## ordered Mg$_{0.25}$Cd$_{0.75}$Te (No. 38)
HSE06 hybrid DFT results
computed largest E$_g$ near the Fermi energy: 1.875 eV
computed E$_{LUMO}$ − E$_{HOMO}$: 1.875 eV

## Zn$_7$CdSe$_2$Te$_6$ (No. 25), neutral interstitial copper (Cu$_\text{i}$), 32-atom simulation cell
HSE06 hybrid DFT results
computed largest E$_g$ near the Fermi energy: 1.718 eV
computed E$_{LUMO}$ − E$_{HOMO}$: 0.000 eV

## BaWO4 (C2/c), Pt substituting for W, 1 in 4
HSE06 hybrid DFT results
computed largest E$_g$ near the Fermi energy: 2.449 eV
computed E$_{LUMO}$ − E$_{HOMO}$: 2.449 eV

## CuBa$_2$O$_2$F (No. 166), neutral vacancy on the oxygen sublattice (V$_\text{O}$), 42-atom simulation cell
sX-LDA results
remark: doubtful
computed largest E$_g$ near the Fermi energy: 2.280 eV

## Zn$_2$Hg$_5$Se$_7$ (No. 1)
B3LYP results
computed largest E$_g$ near the Fermi energy: 0.671 eV
computed E$_{LUMO}$ − E$_{HOMO}$: 0.671 eV

## PdCaO$_3$ (No. 182), neutral vacancy on the oxygen sublattice (V$_\text{O}$), 30-atom simulation cell
GGA-PBEsol results
computed largest E$_g$ near the Fermi energy: 0.654 eV
computed E$_{LUMO}$ − E$_{HOMO}$: 0.654 eV

## FeSO$_4$F (No. 15), oxygen-site nitrogen (N$_\text{O}$) (site 1 of 2), substituted fraction x = 1/16
HSE06 hybrid DFT results
remark: not the ground state
computed largest E$_g$ near the Fermi energy: 2.452 eV
computed E$_{LUMO}$ − E$_{HOMO}$: 2.452 eV
net magnetic moment of the simulation cell (spin only): 19 μB
max. atomic spin moment m$_s$: 4.332 μB

## GaBiO$_2$S (No. 99)
HSE06 hybrid DFT results
computed largest E$_g$ near the Fermi energy: 2.426 eV
computed E$_{LUMO}$ − E$_{HOMO}$: 2.426 eV

## Ba2Se3 (Cmc21), neutral Se interstitial, 30-atom cell
GGA-PBEsol results
computed largest E$_g$ near the Fermi energy: 1.127 eV
computed E$_{LUMO}$ − E$_{HOMO}$: 1.127 eV

## ditellurium bromide (No. 62), bromine-site chlorine (Cl$_\text{Br}$) (site 2 of 2), substituted fraction x = 1/16
DD-r2SCANH results
computed largest E$_g$ near the Fermi energy: 0.829 eV
computed E$_{LUMO}$ − E$_{HOMO}$: 0.829 eV
measured: undoped Te2Br (phase not stated): band gap = 0.6 eV (single crystal, electrical conductivity vs temperature)

## wadsleyite (Mg2SiO4) (Imma), B substituting for Si, 1 in 4
HSEsol results
computed largest E$_g$ near the Fermi energy: 4.294 eV
computed E$_{LUMO}$ − E$_{HOMO}$: 1.780 eV
net magnetic moment of the simulation cell (spin only): 1 μB
max. atomic spin moment m$_s$: 0.664 μB
measured: undoped Mg2SiO4 (forsterite, Pnma): band gap = 8.8 eV

## ScLaB$_2$O$_6$ (No. 148)
HISS results
computed largest E$_g$ near the Fermi energy: 7.619 eV
computed E$_{LUMO}$ − E$_{HOMO}$: 7.619 eV

## YBaSe$_2$F (No. 123)
r2SCAN+D3(BJ)+SOC results
computed largest E$_g$ near the Fermi energy: 1.973 eV
computed E$_{LUMO}$ − E$_{HOMO}$: 1.973 eV

## silver sesquioxide (No. 43)
HSE06 hybrid DFT results
computed largest E$_g$ near the Fermi energy: 1.735 eV
computed E$_{LUMO}$ − E$_{HOMO}$: 1.735 eV

## lutetium vanadate (No. 15)
vdW-DF-cx results
computed largest E$_g$ near the Fermi energy: 2.550 eV
computed E$_{LUMO}$ − E$_{HOMO}$: 2.550 eV
measured: LuVO4 (I41/amd): band gap = 3.8 eV (single crystal)

## ordered HfS$_{1.25}$Se$_{0.75}$ (No. 156)
r2SCAN+D3(BJ) results
computed largest E$_g$ near the Fermi energy: 0.992 eV
computed E$_{LUMO}$ − E$_{HOMO}$: 0.992 eV